CrTiNbN3 (I4mm) by DFT-PBEsol (remark: not the ground state) => total spin moment 2.00 μB per formula unit
Mg3Zn16AlO(OH)20F19 (P1) by DFT-r2SCAN => total spin moment 0.00 μB per formula unit
RaPbF6 (P21/c) by DFT-r2SCAN => total spin moment 0.00 μB per formula unit
MoFeSi (Cmcm) by DFT-PBE => total spin moment 1.21 μB per formula unit
Ti4MnCu3Cd2 (P4mm) by DFT-r2SCAN => total spin moment 0.00 μB per formula unit
Zr6VAs2 (P-62m) by DFT-r2SCAN => total spin moment 0.00 μB per formula unit
Sr2FeCoO6 (P4/mmm) by DFT-PBEsol => total spin moment 5.9 μB per formula unit
NaMoO3 (Pnma) by DFT-r2SCAN => total spin moment 0.00 μB per formula unit
Ni3BiN (P3) by r2SCAN+rVV10 => total spin moment 0.00 μB per formula unit
BaCoPtP2 (I-4m2) by r2SCAN+rVV10 (remark: another spin order may be lower) => total spin moment 1.53 μB per formula unit
Sc2SiSe5 (P63/mmc) by r2SCAN+rVV10 => total spin moment 0.00 μB per formula unit
TlNiS (I41/a) by r2SCAN+rVV10 (remark: the magnetic order is undecided) => total spin moment 1.0 μB per formula unit
Li2Pt3Si (R-3m) by DFT-r2SCAN => total spin moment 0.00 μB per formula unit
Ga2TeSe2 (Cc) by r2SCAN+rVV10 => total spin moment 0.00 μB per formula unit
TiReSi4 (P6222) by DFT-r2SCAN => total spin moment 0.00 μB per formula unit
Sn8Ge7MoF48 (Fmmm) by r2SCAN0 (remark: the magnetic order is undecided) => total spin moment 2.00 μB per formula unit